Computed values

Li2In2Ta3NbN8 [C222] by PBE → cell volume 350.0 Å³, number of formula units Z 2
Mg4SiGe3N8 [P-4] by HSE06 → volume of the unit cell 181.7 Å³, number of formula units Z 1
LuWN3 [R3c] by HSE06 → volume of the conventional unit cell (hexagonal axes) 362.0 Å³, number of atoms in the cell 30
Ba3Ca2O5 [P4] by r2SCAN → unit cell volume 1338 Å³, number of formula units Z 7
MgTaIr2 [Pmmm] by PET-MAD-S 1.6 (machine-learned potential) → cell volume V 62.51 Å³, number of atoms in the cell 4
Na4Ni3MnO8 [R-3m] by PBE+U → unit cell volume (hexagonal axes, 48 atoms) 507.8 Å³
Ru6Zn5Sn [Cmmm] by r2SCAN → unit cell volume (Z = 2) 337.3 Å³, volume per atom 14.05 Å³
LaV2Cu2 [I4/mmm] by r2SCAN → volume of the conventional unit cell (Z = 4) 393.0 Å³